Calculated properties

[DFT (r2SCAN)] Sr2RhIrO6 (C2/m): principal EFG component V_zz at the Sr site = 4.74 ×10²¹ V/m², EFG asymmetry parameter η at the Sr site = 0.53, magnitude of the Sr quadrupole coupling constant = 34.9 MHz, maximum strontium nuclear quadrupole resonance (NQR) frequency = 5.69 MHz, principal EFG component V_zz at the Rh site = -4.87 ×10²¹ V/m², EFG asymmetry parameter η at the Rh site = 0.31
[r2SCAN+rVV10] C19H17NaO19Zn3 (P1): formation enthalpy = -0.85 eV per atom
[DFT-PBEsol] Fe3As (Pm-3n): electronic density of states near the Fermi level (within about 0.4 eV) = 0.676 states/eV per atom, spin polarization around the Fermi energy = -32.08 %, maximum site-projected spin moment = 2.308 μ_B
[hybrid DFT (HSE06)] copper zinc aluminum telluride CuZn2AlTe4 (I-42m), aluminum-site indium, 1/5 substitution: a = 6.125 Å, lattice parameter c = 12.21 Å, average nearest-neighbor distance at the 4-coordinate dopant site = 2.789 Å, ΔV/V (per-atom volumes) = 1.022 %